Computed values

Q: What does DFT-r2SCAN give for Sr2Au2In (space group P4/mbm)?
A: The avg. Bader charge (Sr) is 1.38 e, the avg. Bader charge (Au) is -1.18 e and the avg. Bader charge (In) is -0.39 e.

Q: What does DFT-r2SCAN give for CaNb2Al4 (space group I4/mmm)?
A: The avg. Bader charge (Ca) is 1.31 e, the avg. Bader charge (Nb) is 0.01 e and the avg. Bader charge (Al) is -0.33 e.

Task: estimate the DFT-r2SCAN result for SrPdZn2 (space group R-3m).
Answer: avg. Bader charge (Sr) 1.38 e, avg. Bader charge (Pd) -1.08 e and avg. Bader charge (Zn) -0.15 e

Q: What does DFT-r2SCAN give for ScTiS (space group P4/nmm)?
A: The avg. Bader charge (Sc) is 1.56 e, the avg. Bader charge (Ti) is -0.07 e and the avg. Bader charge (S) is -1.49 e.

Task: estimate the DFT-r2SCAN result for monoclinic double perovskite Sr2GdTaO6.
Answer: avg. Bader charge (Sr) 1.62 e, avg. Bader charge (Gd) 2.12 e, avg. Bader charge (Ta) 3.01 e and avg. Bader charge (O) -1.39 e

Task: estimate the DFT-r2SCAN result for Pt7Al2Sn (space group I4/mmm).
Answer: avg. Bader charge (Pt) -0.82 e, avg. Bader charge (Al) 2.26 e and avg. Bader charge (Sn) 1.23 e

Q: What does DFT-r2SCAN give for IrPdZn6 (space group Pmm2)?
A: The avg. Bader charge (Ir) is -1.14 e, the avg. Bader charge (Pd) is -0.68 e and the avg. Bader charge (Zn) is 0.30 e.

Q: What does r2SCAN+rVV10 give for C14H18Cu2N2O14 (space group P-1)?
A: The avg. Bader charge (N) is -1.30 e, the avg. Bader charge (H) is 0.47 e, the avg. Bader charge (Cu) is 1.24 e, the avg. Bader charge (C) is 0.65 e and the avg. Bader charge (O) is -1.25 e.

Task: estimate the DFT-r2SCAN result for LaTi2Fe9 (space group R-3m).
Answer: avg. Bader charge (La) 1.23 e, avg. Bader charge (Ti) 1.25 e and avg. Bader charge (Fe) -0.42 e

Q: What does r2SCAN+rVV10 give for RuC4O4I2 (space group C2/c)?
A: The avg. Bader charge (Ru) is 0.92 e, the avg. Bader charge (C) is 1.10 e, the avg. Bader charge (O) is -1.15 e and the avg. Bader charge (I) is -0.36 e.

Task: estimate the r2SCAN+rVV10 result for KCaCuCl4 (space group P2_1/m).
Answer: avg. Bader charge (K) 0.87 e, avg. Bader charge (Ca) 1.60 e, avg. Bader charge (Cu) 0.59 e and avg. Bader charge (Cl) -0.77 e

Task: estimate the r2SCAN+U+rVV10 result for RbCuAsCl6 (space group C2).
Answer: avg. Bader charge (Rb) 0.89 e, avg. Bader charge (Cu) 1.06 e, avg. Bader charge (As) 1.39 e and avg. Bader charge (Cl) -0.55 e

Q: What does DFT-r2SCAN give for Zr6CoZn (space group I4/mmm)?
A: The avg. Bader charge (Zr) is 0.43 e, the avg. Bader charge (Co) is -1.37 e and the avg. Bader charge (Zn) is -1.20 e.

Q: What does DFT-r2SCAN give for RbK2CoH6 (space group Fm-3m)?
A: The avg. Bader charge (Rb) is 0.77 e, the avg. Bader charge (K) is 0.82 e, the avg. Bader charge (Co) is 0.47 e and the avg. Bader charge (H) is -0.48 e.

Task: estimate the DFT-r2SCAN result for Y7AgS5 (space group Cmcm).
Answer: avg. Bader charge (Ag) -2.39 e, avg. Bader charge (Y) 1.59 e and avg. Bader charge (S) -1.73 e

Task: estimate the r2SCAN+rVV10 result for C12H12NaO12Yb (space group C2221).
Answer: avg. Bader charge (Na) 0.91 e, avg. Bader charge (Yb) 2.26 e, avg. Bader charge (H) 0.36 e, avg. Bader charge (C) 0.64 e and avg. Bader charge (O) -1.27 e

Task: estimate the r2SCAN+rVV10 result for GaSCl (space group Pmn2_1).
Answer: avg. Bader charge (Ga) 1.41 e, avg. Bader charge (S) -0.85 e and avg. Bader charge (Cl) -0.56 e

Q: What does DFT-r2SCAN give for Ba3Pt2Ga2 (space group Immm)?
A: The avg. Bader charge (Ba) is 1.19 e, the avg. Bader charge (Pt) is -1.55 e and the avg. Bader charge (Ga) is -0.23 e.

Q: What does DFT-r2SCAN give for LaNiRhGa (space group R3m)?
A: The avg. Bader charge (La) is 1.45 e, the avg. Bader charge (Ni) is -0.46 e, the avg. Bader charge (Rh) is -1.05 e and the avg. Bader charge (Ga) is 0.06 e.

Task: estimate the DFT-r2SCAN result for LiTa6O15 (space group Pmc21).
Answer: avg. Bader charge (Li) 0.91 e, avg. Bader charge (Ta) 2.97 e and avg. Bader charge (O) -1.25 e

Task: estimate the DFT-r2SCAN result for Ru3Zn (space group P-6m2).
Answer: avg. Bader charge (Ru) -0.07 e and avg. Bader charge (Zn) 0.21 e

Task: estimate the DFT-r2SCAN result for Ti3MoZn (space group Cmcm).
Answer: avg. Bader charge (Ti) 0.83 e, avg. Bader charge (Mo) -1.42 e and avg. Bader charge (Zn) -0.98 e

Task: estimate the r2SCAN+U result for K2Fe(AsO4)2 (space group P-3).
Answer: avg. Bader charge (K) 0.88 e, avg. Bader charge (Fe) 2.07 e, avg. Bader charge (As) 2.80 e and avg. Bader charge (O) -1.18 e

Task: estimate the r2SCAN+U result for CsCaTiF6 (space group C2/m).
Answer: avg. Bader charge (Cs) 0.95 e, avg. Bader charge (Ca) 1.68 e, avg. Bader charge (Ti) 2.21 e and avg. Bader charge (F) -0.81 e